1. rhombohedral bismuth telluride: r2SCAN+U+rVV10 exfoliation energy 19.1 meV/Å^2